{"compound": "Ta2PdS6", "space_group": "C2/m", "system": "Ta_{Pd} defect", "method": "r²SCAN+rVV10 with HSE06 band edges", "remark": "further charges may be stable", "E(+/0) - E_VBM [eV]": 0.29, "E_CBM - E(+/0) [eV]": 0.02}